DFT results

triclinic C₁₄H₁₄Cl₂CuN₂O₂ [P-1]
functional: r2SCAN+rVV10
formation energy relative to the convex hull: 233 meV/atom
cohesion energy: 4.86 eV/atom
mass density: 1.75 g/cm³

PbFCl-type yttrium fluorosulfide
functional: r²SCAN
formation energy relative to the convex hull: 0.0 meV/atom
cohesion energy: 6.00 eV/atom
mass density: 4.78 g/cm³
expt.: density = 4.79 g/cm³ (tetragonal PbFCl type, X-ray density)

rhombohedral RbTlI₂ [R-3m]
functional: r2SCAN+rVV10
formation energy relative to the convex hull: 18 meV/atom
cohesion energy: 2.72 eV/atom
mass density: 4.97 g/cm³
heat of formation with spin-orbit effects included: -1.149 eV/atom

orthorhombic SrAl₂Se₄ [Cccm]
functional: r2SCAN+rVV10
formation energy relative to the convex hull: 0.0 meV/atom
cohesion energy: 4.36 eV/atom
mass density: 4.09 g/cm³

triclinic KSbSeS [P-1]
functional: r2SCAN+rVV10
formation energy relative to the convex hull: 3 meV/atom
cohesion energy: 3.21 eV/atom
mass density: 3.71 g/cm³
heat of formation with spin-orbit effects included: -0.833 eV/atom

trigonal Cs₃Er(PO₄)₂ [P-3m1]
functional: r²SCAN
remark: 4f levels left out
formation energy relative to the convex hull: 0.0 meV/atom
mass density: 5.13 g/cm³

cubic Lu₂ZnSe₄ [Fd-3m]
functional: r2SCAN+rVV10
formation energy relative to the convex hull: 29 meV/atom
cohesion energy: 4.80 eV/atom
mass density: 6.86 g/cm³

tetragonal RbLiFeBr₄ [I-4]
functional: r2SCAN+U+rVV10
formation energy relative to the convex hull: 96 meV/atom
mass density: 3.25 g/cm³

trigonal NaLi₂LaP₂ [P-3m1]
functional: r²SCAN
formation energy relative to the convex hull: 0.0 meV/atom
cohesion energy: 3.58 eV/atom
mass density: 3.43 g/cm³

monoclinic KLiCuF₆ [C2/m]
functional: r²SCAN
formation energy relative to the convex hull: 59 meV/atom
cohesion energy: 3.43 eV/atom
mass density: 3.19 g/cm³

monoclinic Rb₃NaAu₂Bi₂ [Pm]
functional: r2SCAN+rVV10
formation energy relative to the convex hull: 24 meV/atom
cohesion energy: 2.49 eV/atom
mass density: 6.43 g/cm³
heat of formation with spin-orbit effects included: -0.422 eV/atom

La8Ag2C [C2/m]
functional: r²SCAN
formation energy relative to the convex hull: 42 meV/atom
cohesion energy: 4.19 eV/atom
mass density: 6.36 g/cm³

KCaAcBr6 [P-31c]
functional: r2SCAN+rVV10
formation energy relative to the convex hull: 81 meV/atom
cohesion energy: 3.97 eV/atom
mass density: 3.81 g/cm³
heat of formation with spin-orbit effects included: -2.204 eV/atom

monoclinic Rb₂HgFeBr₆ [C2/m]
functional: r2SCAN+U+rVV10
formation energy relative to the convex hull: 35 meV/atom
mass density: 4.87 g/cm³
heat of formation with spin-orbit effects included: -1.203 eV/atom

trigonal FrTl₃Br₈ [P-3m1]
functional: r2SCAN+rVV10
formation energy relative to the convex hull: 94 meV/atom
mass density: 4.15 g/cm³
heat of formation with spin-orbit effects included: -0.800 eV/atom

tetragonal yttrium fluoroselenide (YSeF) [P4/nmm]
functional: r²SCAN
formation energy relative to the convex hull: 26 meV/atom
cohesion energy: 5.70 eV/atom
mass density: 5.84 g/cm³

cubic Fr₂KLuCl₆ [Fm-3m]
functional: r2SCAN+rVV10
formation energy relative to the convex hull: 0.0 meV/atom
mass density: 4.34 g/cm³
heat of formation with spin-orbit effects included: -2.509 eV/atom

Co2Ti3P6TeO24 [R3]
functional: r2SCAN+U
formation energy relative to the convex hull: 92 meV/atom
mass density: 3.57 g/cm³
heat of formation with spin-orbit effects included: -2.424 eV/atom

monoclinic ErPN₂ [P2₁/m]
functional: r²SCAN
remark: 4f levels left out
formation energy relative to the convex hull: 120 meV/atom
mass density: 6.64 g/cm³

monoclinic TlAgMnCl₄ [P2₁/m]
functional: r2SCAN+U+rVV10
formation energy relative to the convex hull: 79 meV/atom
mass density: 4.69 g/cm³
heat of formation with spin-orbit effects included: -1.126 eV/atom

orthorhombic CsPbPaS₄ [Imma]
functional: r2SCAN+rVV10
formation energy relative to the convex hull: 103 meV/atom
cohesion energy: 4.70 eV/atom
mass density: 5.25 g/cm³
heat of formation with spin-orbit effects included: -1.380 eV/atom

half-Heusler ZrPdSn
functional: r²SCAN
formation energy relative to the convex hull: 0.0 meV/atom
cohesion energy: 5.21 eV/atom
mass density: 8.18 g/cm³
heat of formation with spin-orbit effects included: -0.863 eV/atom
expt.: density = 8.32 g/cm³ (AgAsMg type, powder, X-ray density)

Na5NdW4O16 [I41/a]
functional: r²SCAN
remark: 4f levels left out
formation energy relative to the convex hull: 5 meV/atom
mass density: 5.45 g/cm³
heat of formation with spin-orbit effects included: -2.500 eV/atom
expt.: density = 5.43 g/cm³ (tetragonal, from lattice constants)

monoclinic LiHo₃Ge₂O₈F₂ [C2/c]
functional: r²SCAN
remark: 4f levels left out
formation energy relative to the convex hull: 7 meV/atom
mass density: 6.97 g/cm³

Pb3P6O6N8 [P-3]
functional: r²SCAN
formation energy relative to the convex hull: 0.0 meV/atom
cohesion energy: 4.82 eV/atom
mass density: 5.92 g/cm³
heat of formation with spin-orbit effects included: -1.117 eV/atom

monoclinic sodium heptafluoroniobate (Na₂NbF₇) [C2/c]
functional: r²SCAN
formation energy relative to the convex hull: 4 meV/atom
cohesion energy: 4.77 eV/atom
mass density: 3.47 g/cm³

monoclinic Na₂PbHgF₈ [P2/m]
functional: r²SCAN
formation energy relative to the convex hull: 20 meV/atom
cohesion energy: 3.36 eV/atom
mass density: 5.41 g/cm³
heat of formation with spin-orbit effects included: -2.289 eV/atom

monoclinic Sr₂CuTaO₆ [C2/m]
functional: r²SCAN
formation energy relative to the convex hull: 63 meV/atom
cohesion energy: 5.85 eV/atom
mass density: 6.72 g/cm³
heat of formation with spin-orbit effects included: -2.601 eV/atom

monoclinic Cd₂As₂PI [C2/c]
functional: r2SCAN+rVV10
formation energy relative to the convex hull: 10 meV/atom
cohesion energy: 2.59 eV/atom
mass density: 5.77 g/cm³
heat of formation with spin-orbit effects included: -0.289 eV/atom

monoclinic MoP₄O₁₂ [C2/c]
functional: r2SCAN+U
formation energy relative to the convex hull: 33 meV/atom
mass density: 3.13 g/cm³
expt.: MoP4O12 (phase not stated): density = 3.28 g/cm³ (powder, 273 K)

monoclinic CsCaMnBr₅ [C2/c]
functional: r2SCAN+U+rVV10
formation energy relative to the convex hull: 67 meV/atom
mass density: 3.56 g/cm³

monoclinic Tl₃Mg₂UTe₆ [C2/m]
functional: r2SCAN+rVV10
formation energy relative to the convex hull: 17 meV/atom
cohesion energy: 3.37 eV/atom
mass density: 7.17 g/cm³
heat of formation with spin-orbit effects included: -0.702 eV/atom